DFT results

| formula | space group | functional | result |
|---|---|---|---|
| Ti₂W₂N₃ (titanium tungsten nitride) | I4/mmm | HSE06 hybrid DFT | cell volume V (Z = 2) 147.0 Å³ |
| GeSi₇ | P4̄m2 | DFT (PBEsol) | cell volume V 163.5 Å³; number of formula units Z 1 |
| Na₂PdSe₂ (sodium palladium selenide) | Cmc2₁ | HSE06+D3 | cell volume V 415.4 Å³; number of atoms in the cell 20; volume per atom 20.77 Å³ |
| InAl₂NAs₂ | Imm2 | r²SCAN+SOC | cell volume V 236.3 Å³; number of atoms in the cell 12 |
| PuV₂O₇ (plutonium vanadium oxide) | Cmc2₁ | r2SCAN meta-GGA | cell volume V (40 atoms) 476.4 Å³ |
| NaTl₂InCl₆ (sodium thallium indium chloride) | P2₁/c | r²SCAN+rVV10 | cell volume V 535.0 Å³; number of atoms in the cell 20; volume per atom 26.75 Å³ |
| Li₂Sn₂O₅ (lithium tin oxide) | Ccc2 | MACE-MPA-0 (machine-learned potential) | cell volume V (36 atoms) 565.5 Å³ |
| MgPbCdCuTe₄ | P2/m | r2SCAN meta-GGA | cell volume V 229.5 Å³; number of atoms in the cell 8 |
| Ta₂SiB₃ | Cmcm | r2SCAN meta-GGA | cell volume V 248.2 Å³; number of atoms in the cell 24; volume per atom 10.34 Å³ |
| Ca2Cu4Te3Se | Cm | DFT (PBEsol) | cell volume V 437.9 Å³; number of formula units Z 2; volume per atom 21.90 Å³ |
| Ti-Ta-Nb-Ru compound TiTaNbRu₃ | Amm2 | r2SCAN meta-GGA | cell volume V (12 atoms) 184.0 Å³ |
| Ag-Cu-Ni-In compound AgCuNiIn | F4̄3m | PET-OMat-S (machine-learned potential) | cell volume V (Z = 4) 245.6 Å³ |